According to DFT-HSE06, scandium niobate in I-4m2 (wavelength: 193) has a refractive index at 193 nm on HSE06's bands of 2.52 and a birefringence at 193 nm on HSE06's bands of 0.333.
According to DFT-HSE06, yttrium chromate(V) in I41/a (wavelength: 193) has a refractive index at 193 nm on HSE06's bands of 2.24 and a birefringence at 193 nm on HSE06's bands of 0.429.